First-principles data

[r²SCAN+rVV10] CuSi₂P₃ (space group Cc): maximum acousto-optical figure of merit n⁶p²/(ρv³) for longitudinal sound waves = 27.86 10⁻¹⁵ s³/kg, highest value of the Brillouin figure n⁷p²/(ρv) = 305.5 10⁻⁹ m² s/kg, mean refractive index change per unit pressure = -4.52 10⁻³ per GPa, largest stress-optical coefficient = 35.2 per TPa